Q: What does r2SCAN give for ScCu3O6 [Cmmm]?
A: The distance to the next valence band of its spin is 0.23 eV.

Q: What does r2SCAN give for RhNa2K3F9 [C2/m]?
A: The distance to the next valence band of its spin is 0.00 eV.

Q: What does r2SCAN give for filled skutterudite Os4CeP12?
A: The distance to the next valence band of its spin is 0.15 eV.